[HSE06] cubic CeO₂, Y dopant on a Ce site (Y_{Ce}): transition level above valence band (+2/+1) = 1.01 eV, transition level below conduction band (+2/+1) = 2.50 eV, transition level above valence band (+1/-1) = 1.19 eV, transition level below conduction band (+1/-1) = 2.32 eV
[r²SCAN+rVV10] PdCoO₂ (0001)/hexagonal BN (0001) stack (remark: this method failed a lab check: work of separation): work of separation = 1.22 J/m²
[r²SCAN+rVV10 shifted to the HSE06 gap] Ba₂CdUS₅ (Cmc2₁): refractive index at long wavelengths = 2.31, electronic permittivity = 5.33, refractive index at 589 nm = 2.47, birefringence at long wavelengths = 0.150, onset of direct absorption at 1 per μm = 2.28 eV
[r²SCAN with HSE06 band edges] Na₃Cd₂AsO₆ (C2/m), As self-interstitial (Asᵢ): transition level above valence band (+3/+1) = 2.28 eV, transition level below conduction band (+3/+1) = 0.69 eV, transition level above valence band (+1/0) = 2.94 eV, transition level below conduction band (+1/0) = 0.03 eV
[r²SCAN] Sc2Ni2Ga (Immm): mean Bader basin volume (Sc) = 11.4 Å³, mean Bader basin volume (Ni) = 18.3 Å³, mean Bader basin volume (Ga) = 19.4 Å³
[GW (G0W0 from r²SCAN)] SrSiF6 (R-3m): calculated band gap = 12.84 eV
[PBEsol] BaNiCu₂ (R3̄m) (remark: without LO-TO splitting): top optical phonon = 244 cm⁻¹
[r²SCAN+rVV10] LaY2In3Te6 (C2/m), at 300 K: frequency below which heat is carried (50%) = 29 cm-1, frequency below which heat is carried (90%) = 73 cm-1
[PBEsol] ordered Hf₀.₇₅Ti₀.₂₅S₂ (C2/m): calculated band gap = 0.00 eV
[r²SCAN + SOC] Ag₃BiS₃ (R3c), electrons (remark: The undoped crystal's own electrons and holes change the coefficient by 10 μV/K or more up to 10¹⁹ per cm³ at 900 K, and the second set's often at heavier doping and lower temperature too. Those values hang on the gap, and on giving electrons and holes the same relaxation time. r2SCAN usually makes a gap too narrow. HSE06 gives these bands a gap of 1.28 eV): Seebeck coefficient at 900 K (doping 1e+18 per cm³) = -170 μV/K, Seebeck coefficient at 900 K (doping 1e+19 per cm³) = -457 μV/K, Seebeck coefficient at 900 K (doping 1e+20 per cm³) = -277 μV/K, Seebeck coefficient at 900 K (doping 1e+21 per cm³) = -102 μV/K
[r²SCAN+rVV10] C12H9NO3S2 (P-1): electron mass (at 15° from [110]) = 2.8 m_e, electron mass (at 14° from [1−10]) = 6.1 m_e, electron mass (at 8° from the normal to the ab plane) = 22 m_e
[r²SCAN] t-Fe₃B (I4̄), at 600 K: median free path (heat carriers) = 19 nm, median speed (heat carriers) = 3.5 km/s, median lifetime (heat carriers) = 4.6 ps